First-principles data

r²SCAN+rVV10 predicts that a (11-20)-oriented surface of GaScO3 [P63cm] has a surface electron affinity Eea calculated with a semilocal XC functional of 2.89 eV and a surface IE (semilocal DFT) of 6.81 eV.

r²SCAN+rVV10 predicts that a (110)-oriented surface of tetragonal WCaSr2O6 (remark: from the mean of two faces 0.9 eV apart; about 1.2 eV more on a face of like energy; the crystal distorts in a learned potential) has a surface electron affinity Eea calculated with a semilocal XC functional of 2.14 eV and a surface IE (semilocal DFT) of 5.64 eV.